Calculated properties

Task: estimate the SevenNet-0 (machine-learned potential) result for tetragonal CaY2InC (space group P4/mmm, No. 123).
Answer: lowest optical-branch frequency at the BZ center (negative for an imaginary mode) 68.39 cm-1

Task: estimate the HSEsol result for cubic Mo2NiGa (space group F-43m, No. 216) (on the lattice of Fe2NiGa).
Answer: lowest optical-branch frequency at the BZ center (negative for an imaginary mode) 253.2 cm-1

Q: What does vdW-DF2 give for Mg6Te5Se (space group C2/m)?
A: The lowest optical-branch frequency at the BZ center (negative for an imaginary mode) is 34.97 cm-1.

Q: What does DFT (r2SCAN) give for trigonal ScInGa2N4 (space group P3m1, No. 156)?
A: The lowest optical-branch frequency at the BZ center (negative for an imaginary mode) is 80.05 cm-1, the average lattice thermal conductivity at 300 K is 48.58 W m-1 K-1, the κL (⊥ c, 300 K) is 59.66 W m-1 K-1, the c-axis component of the lattice thermal conductivity tensor at 300 K is 26.41 W m-1 K-1 and the average lattice thermal conductivity of the isotopically pure crystal at 300 K is 50.30 W m-1 K-1.

Task: estimate the DFT (r2SCAN) result for ZrWCoSi2 (space group I-4m2) (+3% biaxial strain in the (110) plane, other dimensions held).
Answer: lowest optical-branch frequency at the BZ center (negative for an imaginary mode) 107.6 cm-1

Task: estimate the DFT (r2SCAN) result for trigonal Ga2AlBSb4 (space group P3m1, No. 156).
Answer: lowest optical-branch frequency at the BZ center (negative for an imaginary mode) 40.09 cm-1

Task: estimate the hybrid DFT (HSE06) result for monoclinic Zn2GaAl (space group C2/m, No. 12).
Answer: lowest optical-branch frequency at the BZ center (negative for an imaginary mode) 66.64 cm-1

Q: What does DFT (PBEsol) give for tetragonal Cu2ZnZrSe4 (space group I-42m, No. 121) (+4.5% shear strain between [001] and [100])?
A: The lowest optical-branch frequency at the BZ center (negative for an imaginary mode) is 39.81 cm-1.

Task: estimate the PET-OMAD-S (machine-learned potential) result for BaZn2Al3 (space group P6/mmm).
Answer: lowest optical-branch frequency at the BZ center (negative for an imaginary mode) 96.78 cm-1

Q: What does PET-OMat-S (machine-learned potential) give for rhombohedral CsSbBr6 (space group R-3, No. 148) (on the lattice of CsSbCl6)?
A: The lowest optical-branch frequency at the BZ center (negative for an imaginary mode) is 33.98 cm-1.

Task: estimate the hybrid DFT (HSE06) result for tetragonal Pt5SnSb (space group P4/mmm, No. 123).
Answer: lowest optical-branch frequency at the BZ center (negative for an imaginary mode) 65.92 cm-1

Task: estimate the PET-MAD-S 1.6 (machine-learned potential) result for orthorhombic Hf2NbN3 (space group Immm, No. 71).
Answer: lowest optical-branch frequency at the BZ center (negative for an imaginary mode) -92.35 cm-1

Task: estimate the DFT (PBEsol) result for rhombohedral BaSrTe2 (space group R3m, No. 160).
Answer: lowest optical-branch frequency at the BZ center (negative for an imaginary mode) 74.98 cm-1

Q: What does DFT (PBEsol) give for cesium sodium iron chloride double perovskite (+1.5% shear strain between [001] and [110])?
A: The lowest optical-branch frequency at the BZ center (negative for an imaginary mode) is 44.03 cm-1.

Q: What does PET-MAD-S 1.6 (machine-learned potential) give for AgPtSb (space group F-43m)?
A: The lowest optical-branch frequency at the BZ center (negative for an imaginary mode) is 125.0 cm-1.

Q: What does AM05 give for tetragonal Ti2Rh (space group I4/mmm, No. 139) (+1% biaxial strain in the (100) plane)?
A: The lowest optical-branch frequency at the BZ center (negative for an imaginary mode) is 174.6 cm-1.